## CaAgAs (P-62m)
RPBE results
cell volume V: 206.3 Å³
number of formula units Z: 3
volume per atom: 22.93 Å³

## BaSc2F8 (C2)
r2SCAN results
volume of the unit cell: 327.4 Å³
number of formula units Z: 2

## LuAg4 (I4/m)
PET-OMAD-S (machine-learned potential) results
cell volume V: 183.0 Å³
number of atoms in the cell: 10

## Fe13Ga3 (Amm2)
PBEsol results
cell volume V (32 atoms): 363.8 Å³

## gray tin (tin)
PBE results
unit-cell volume: 294.8 Å³
number of atoms in the cell: 8

## ZrMo2TiSi4 (Pmm2)
LDA results
unit cell volume (8 atoms): 121.2 Å³

## Sr3Au6Zn3AlGa2 (F222)
PET-OMat-S (machine-learned potential) results
unit cell volume: 1332 Å³
number of atoms in the cell: 60
volume per atom: 22.20 Å³

## Sc5SbBi4 (Immm)
HSE06 results
conventional cell volume: 532.0 Å³
number of formula units Z: 2

## Pd3Ag (Pm-3m)
MACE-MPA-0 (machine-learned potential) results
unit cell volume (4 atoms): 63.94 Å³

## stannite Cu2ZnSiTe4 (I-42m)
r²SCAN+rVV10 results
conventional cell volume (16 atoms): 418.9 Å³

## RhHgPb4 (I422)
r2SCAN results
volume of the conventional unit cell (Z = 2): 305.4 Å³

## TiMoN2 (P-3m1)
PBEsol results
conventional cell volume (Z = 1): 38.45 Å³

## TlGd4Al3Ta2O16 (C2/c)
r²SCAN+rVV10 results
unit cell volume: 1241 Å³
number of formula units Z: 4

## AuRhS2 (R-3m)
HSE06 results
volume of the unit cell (hexagonal axes): 227.2 Å³
number of formula units Z: 3

## CsYSSe (R3m)
HSE06 results
cell volume V (hexagonal axes, Z = 3): 369.1 Å³
volume per atom: 30.76 Å³

## delafossite CuGaO2 (R-3m)
r2SCAN results
cell volume (hexagonal axes): 130.6 Å³
number of formula units Z: 3

## Mg2ZrRh4Ge (P4/mmm)
MACE-MPA-0 (machine-learned potential) results
volume of the conventional unit cell: 122.6 Å³
number of formula units Z: 1

## ZrTiH2 (Pm)
vdW-DF-cx results
unit cell volume (12 atoms): 136.0 Å³
volume per atom: 11.33 Å³

## ScInB2N4 (P4/mmm)
SCAN+rVV10 results
unit cell volume (8 atoms): 76.70 Å³
volume per atom: 9.587 Å³

## BaGe2Sb2 (C2/m)
PBEsol results
unit cell volume (10 atoms): 290.9 Å³

## ZnAlSiSb3 (Cm)
r²SCAN+rVV10 results
volume of the conventional unit cell: 334.3 Å³
number of atoms in the cell: 12

## HfTiSn2O6 (R-3)
r2SCAN results
unit-cell volume (hexagonal axes): 393.3 Å³
number of formula units Z: 3
volume per atom: 13.11 Å³

## C14H14MnN2O5S2 (C2/c)
r²SCAN+rVV10 results
volume of the unit cell: 1525 Å³
number of formula units Z: 4

## HfZr3Se8 (C222)
GFN1-xTB (tight binding) results
cell volume V: 632.0 Å³
number of atoms in the cell: 24

## alpha-lithium oxide
r2SCAN results
volume of the conventional unit cell (Z = 4): 95.61 Å³

## hexagonal ditantalum nitride (P-31m)
PBEsol results
volume of the conventional unit cell (9 atoms): 118.1 Å³
volume per atom: 13.12 Å³

## Ag3Si2 (R-3m)
r2SCAN results
unit cell volume (hexagonal axes, Z = 3): 245.5 Å³

## EuSbO4 (C2/c)
r2SCAN results
conventional cell volume: 303.4 Å³
number of atoms in the cell: 24

## Sn2SeTe (Pmm2)
r²SCAN+rVV10+SOC results
cell volume: 119.2 Å³
number of atoms in the cell: 4

## YNiSi (P4/nmm)
r2SCAN results
volume of the unit cell (Z = 2): 106.1 Å³

## Ga2B2N3Sb (R3m)
PBEsol results
cell volume (hexagonal axes): 279.9 Å³
number of formula units Z: 3
volume per atom: 11.66 Å³

## Ti3W3C2N4 (P3m1)
LDA results
cell volume V (Z = 1): 115.8 Å³
volume per atom: 9.653 Å³